First-principles data

## chalcopyrite AgInTe2 (001) grown on cubic InSb (100), fit 2
r²SCAN+rVV10 results
shortest cross-interface distance d_min: 2.72 Å

## TaN (11-20) [P-62m] grown on rhombohedral Sb (0001)
r²SCAN+rVV10 results
shortest film–substrate distance: 2.19 Å

## cubic C (100) grown on tetragonal WO3 (001)
r²SCAN+rVV10 results
shortest film–substrate distance: 1.27 Å

## bcc W (110) grown on cubic Sc2O3 (110)
r²SCAN+rVV10 results
shortest film–substrate distance: 2.13 Å
interface dipole (ID): 2.40 eV

## δ-NbN (100) grown on cubic PbSe (100)
r²SCAN+rVV10 results
shortest film–substrate distance: 2.87 Å

## Pnma TiSi(110) on Fddd Sc2S3(001)
r²SCAN+rVV10 results
shortest film–substrate distance: 2.44 Å
interface dipole (ID): -0.09 eV

## orthorhombic YGe (010) grown on orthorhombic PbZrO3 (100)
r²SCAN+rVV10 results
shortest film–substrate distance: 2.37 Å
interface dipole (ID): -0.85 eV

## trigonal SnSe2 (0001) grown on cubic Si (100), fit 3
r²SCAN+rVV10 results
shortest film–substrate distance: 2.37 Å
interface dipole (ID): 0.772 eV

## tetragonal HfSiS (001) grown on orthorhombic ThS2 (001)
r²SCAN+rVV10 results
shortest film–substrate distance: 2.91 Å
interface dipole (ID): 0.02 eV

## bcc Cr (100) grown on tetragonal Ag2BaGeS4 (001)
r²SCAN+rVV10 results
shortest film–substrate distance: 2.33 Å
interface dipole (ID): -1.42 eV

## Fm-3m Al(100) on Fm-3m MnSe(100)
r²SCAN+rVV10 results
shortest film–substrate distance: 2.68 Å
interface dipole (ID): 0.597 eV

## tetragonal NbP (001) grown on cubic TiN (100)
r²SCAN+rVV10 results
shortest film–substrate distance: 2.35 Å

## tetragonal PdHg (101) grown on TiO2 (110) [P4_2/mnm]
r²SCAN+rVV10 results
shortest film–substrate distance: 2.29 Å
interface dipole (ID): -0.47 eV

## 1T'-MoTe2 (001) grown on orthorhombic MgGeN2 (100)
r²SCAN+rVV10 results
shortest film–substrate distance: 3.01 Å
interface dipole (ID): 0.11 eV

## bcc Mo (111) grown on orthorhombic Sr3As4 (010)
r²SCAN+rVV10 results
shortest film–substrate distance: 2.48 Å
interface dipole (ID): 0.76 eV

## cubic ScSe (100) grown on perovskite NdScO3 (001)
r²SCAN+rVV10 results
shortest film–substrate distance: 1.96 Å
interface dipole (ID): 0.39 eV

## Pm-3m LaMg(110) on I4/mmm Bi2O2Te(103)
r²SCAN+rVV10 results
shortest film–substrate distance: 2.00 Å

## cubic Cu3Au (100) grown on cubic ScN (100)
r²SCAN+rVV10 results
shortest film–substrate distance: 1.98 Å
interface dipole (ID): 1.38 eV

## MoSi2-type TaNi2 (110) grown on cubic AlAs (110)
r²SCAN+rVV10 results
shortest film–substrate distance: 2.32 Å
interface dipole (ID): 0.30 eV

## Pm-3m TaIr3(110) on P63/mmc InSe(0001)
r²SCAN+rVV10 results
shortest film–substrate distance: 2.46 Å
interface dipole (ID): 0.12 eV

## fcc Pd (111) grown on trigonal HfS2 (0001)
r²SCAN+rVV10 results
shortest film–substrate distance: 2.25 Å
interface dipole (ID): -0.0448 eV

## bcc Cs (100) grown on tetragonal PrOI (001)
r²SCAN+rVV10 results
shortest film–substrate distance: 3.75 Å
interface dipole (ID): -0.69 eV

## cubic FeRh (100) grown on tetragonal XeF2 (101), fit 2
r²SCAN+rVV10 results
shortest film–substrate distance: 1.93 Å

## Fd-3m MgAl2O4(100) on Pbam Bi2Al4O9(001), fit 3
r²SCAN+rVV10 results
shortest film–substrate distance: 1.78 Å